DFT results

r2SCAN+U run on NaMo(SO4)2 (space group P-3) finished: ΔH_f = -1.79 eV/atom
r2SCAN+rVV10 run on AlCuInTe4 (space group P-3m1, No. 164) finished: ΔH_f = -0.32 eV/atom
r2SCAN meta-GGA run on Mg6PtRh5 (space group Immm, No. 71) finished: ΔH_f = -0.56 eV/atom
r2SCAN meta-GGA run on BaIr2Mg2 (space group I4/mmm, No. 139) finished: ΔH_f = -0.28 eV/atom
r2SCAN meta-GGA run on Al3As4In2N (space group Imm2, No. 44) finished: ΔH_f = -0.43 eV/atom
r2SCAN meta-GGA run on InZn2Zr3 (space group P4/mmm, No. 123) finished: ΔH_f = -0.33 eV/atom
r2SCAN+U run on MgCoMnF6 (space group P-31c) finished: ΔH_f = -3.04 eV/atom
r2SCAN+U run on AmO5V2 (space group Pmmn, No. 59) finished: ΔH_f = -2.77 eV/atom
r2SCAN meta-GGA run on F6HfLiRb (space group P-31c, No. 163) finished: ΔH_f = -3.68 eV/atom
r2SCAN meta-GGA run on LiScAgAl (space group F-43m) finished: ΔH_f = -0.37 eV/atom
r2SCAN meta-GGA run on Ga2SZr4 (space group C2/m, No. 12) finished: ΔH_f = -0.95 eV/atom
PET-OMat-S (machine-learned potential) run on URhSn5 (space group P4/mmm) finished: ΔH_f = -0.19 eV/atom